Calculated properties

Q: What does DFT-PBE give for Co2FeGa (space group Pm-3m)?
A: The total spin moment per formula unit is 5.0 μB.

Q: What does DFT-PBEsol give for Ti4AlPN2 (space group P-6m2)?
A: The total spin moment per formula unit is 0.00 μB.

Q: What does DFT-r2SCAN give for LaPdSb (space group P63mc)?
A: The total spin moment per formula unit is 0.00 μB.

Task: estimate the HSE06+D3 result for chalcopyrite MgSnAs2.
Answer: total spin moment per formula unit 0.00 μB

Task: estimate the DFT-r2SCAN result for VNi6Zn3 (space group P21/m).
Answer: total spin moment per formula unit 0.00 μB

Task: estimate the DFT-r2SCAN result for LaBeN2 (space group I-42d).
Answer: total spin moment per formula unit 0.90 μB

Task: estimate the DFT-r2SCAN result for Ba3CoO5 (space group I4/mcm).
Answer: total spin moment per formula unit 0.00 μB

Q: What does DFT-r2SCAN give for RbSc3O5 (space group R32)?
A: The total spin moment per formula unit is 0.00 μB.